Formula & Space group & Case & Theory & Independent-particle refractive index with SOC in the long-wavelength limit & Δn(ω→0) (IPA+SOC) \\
\hline
tetragonal YAgTe$_2$ & P-42$_1$m, no. 113 & gap: G0W0, wavelength: 589, thickness: 500 & r2SCAN with spin-orbit coupling, by independent particles and with the shift to G0W0's gap, at long wavelengths & 2.96 & 0.092 \\